crystal, space group, case, theory, remark, result
Al2 Ba1 Si2, "Pnma, No. 62", electrons as charge carriers, HSE06 with spin–orbit coupling, -, highest power factor over relaxation time (300 K) 3.1 ×10¹⁰ W/(m K² s); highest power factor over relaxation time (600 K) 9.5 ×10¹⁰ W/(m K² s); highest power factor over relaxation time (900 K) 17 ×10¹⁰ W/(m K² s)
Co1 In1 O6 Te1, "P312, No. 149", electrons as charge carriers, HSE06 with spin–orbit coupling, -, "highest power factor over relaxation time (with a coefficient of at least 100 microvolt per K, 600 K) 6.5 ×10¹⁰ W/(m K² s); highest power factor over relaxation time (with a coefficient of at least 100 microvolt per K, 900 K) 13 ×10¹⁰ W/(m K² s)"
Au1 Cu1 Se4, "P2_1/m, No. 11", electrons as charge carriers, HSE06 with spin–orbit coupling, -, highest power factor over relaxation time (600 K) 15 ×10¹⁰ W/(m K² s); highest power factor over relaxation time (900 K) 27 ×10¹⁰ W/(m K² s)
lead zirconate (PbZrO3), "Amm2, No. 38", holes, HSE06 with spin–orbit coupling, -, "highest power factor over relaxation time (with a coefficient of at least 100 microvolt per K, 300 K) 3.5 ×10¹⁰ W/(m K² s); highest power factor over relaxation time (with a coefficient of at least 100 microvolt per K, 600 K) 27 ×10¹⁰ W/(m K² s)"
magnesium silicon phosphide (MgSiP2), "Pna2_1, No. 33", holes, r²SCAN with spin–orbit coupling, -, highest power factor over relaxation time (300 K) 13 ×10¹⁰ W/(m K² s); highest power factor over relaxation time (600 K) 30 ×10¹⁰ W/(m K² s); highest power factor over relaxation time (900 K) 41 ×10¹⁰ W/(m K² s)
P2 S6 Zr1, "P4_2/m, No. 84", electrons as charge carriers, HSE06 with spin–orbit coupling, -, highest power factor over relaxation time (900 K) 17 ×10¹⁰ W/(m K² s)
tetragonal rubidium hexabromotellurate, -, electrons as charge carriers, r²SCAN with spin–orbit coupling, -, highest power factor over relaxation time (300 K) 12 ×10¹⁰ W/(m K² s); highest power factor over relaxation time (600 K) 26 ×10¹⁰ W/(m K² s); highest power factor over relaxation time (900 K) 32 ×10¹⁰ W/(m K² s)
Mg3BN3, P63/mmc, holes, HSE06 with spin–orbit coupling, -, highest power factor over relaxation time (300 K) 15 ×10¹⁰ W/(m K² s); highest power factor over relaxation time (600 K) 32 ×10¹⁰ W/(m K² s); highest power factor over relaxation time (900 K) 47 ×10¹⁰ W/(m K² s)
Ba3 Ga2 O6, "I4/mmm, No. 139", electrons as charge carriers, HSE06 with spin–orbit coupling, -, highest power factor over relaxation time (300 K) 3.5 ×10¹⁰ W/(m K² s); highest power factor over relaxation time (600 K) 9.0 ×10¹⁰ W/(m K² s); highest power factor over relaxation time (900 K) 14 ×10¹⁰ W/(m K² s)
B2 Rh5 Sc2 Si1, "P4/mbm, No. 127", electrons as charge carriers, r²SCAN with spin–orbit coupling, "The undoped crystal's own electrons and holes change the coefficient by 10 μV/K or more up to 10²¹ per cm³ at 300 K, up to 10²¹ at 600 K and up to 10²¹ at 900 K, and the second set's often at heavier doping and lower temperature too. Those values hang on the overlap, and on giving electrons and holes the same relaxation time. r2SCAN can close a real gap. HSE06 gives these bands no gap", highest power factor over relaxation time (300 K) 2.3 ×10¹⁰ W/(m K² s); highest power factor over relaxation time (600 K) 9.6 ×10¹⁰ W/(m K² s); highest power factor over relaxation time (900 K) 20 ×10¹⁰ W/(m K² s)
Ce1 Li8 O6, "R-3, No. 148", electrons as charge carriers, r²SCAN with spin–orbit coupling, "The electrons are so heavy that they may hop rather than move in bands, which the calculation assumes", highest power factor over relaxation time (300 K) 0.13 ×10¹⁰ W/(m K² s); highest power factor over relaxation time (600 K) 0.074 ×10¹⁰ W/(m K² s); highest power factor over relaxation time (900 K) 0.083 ×10¹⁰ W/(m K² s)
calcium hexafluorotitanate (CaTiF6), "Fm-3m, No. 225", electrons as charge carriers, r²SCAN with spin–orbit coupling, "The electrons are so heavy that they may hop rather than move in bands, which the calculation assumes", highest power factor over relaxation time (300 K) 18 ×10¹⁰ W/(m K² s); highest power factor over relaxation time (600 K) 14 ×10¹⁰ W/(m K² s); highest power factor over relaxation time (900 K) 9.9 ×10¹⁰ W/(m K² s)
Ba2 O3 Sr1, "P-3m1, No. 164", electrons as charge carriers, r²SCAN with spin–orbit coupling, -, highest power factor over relaxation time (300 K) 11 ×10¹⁰ W/(m K² s); highest power factor over relaxation time (600 K) 30 ×10¹⁰ W/(m K² s); highest power factor over relaxation time (900 K) 52 ×10¹⁰ W/(m K² s)
cubic strontium zirconate, "Pm-3m, No. 221", electrons as charge carriers, HSE06 with spin–orbit coupling, -, highest power factor over relaxation time (300 K) 12 ×10¹⁰ W/(m K² s); highest power factor over relaxation time (600 K) 37 ×10¹⁰ W/(m K² s); highest power factor over relaxation time (900 K) 73 ×10¹⁰ W/(m K² s)
Ba1 Ge1 Sr1, "Pnma, No. 62", electrons as charge carriers, HSE06 with spin–orbit coupling, -, "highest power factor over relaxation time (with a coefficient of at least 100 microvolt per K, 600 K) 6.1 ×10¹⁰ W/(m K² s); highest power factor over relaxation time (with a coefficient of at least 100 microvolt per K, 900 K) 12 ×10¹⁰ W/(m K² s)"
As1 F1 Hf1 O4, "C2/m, No. 12", electrons as charge carriers, HSE06 with spin–orbit coupling, -, highest power factor over relaxation time (300 K) 9.7 ×10¹⁰ W/(m K² s); highest power factor over relaxation time (600 K) 23 ×10¹⁰ W/(m K² s); highest power factor over relaxation time (900 K) 32 ×10¹⁰ W/(m K² s)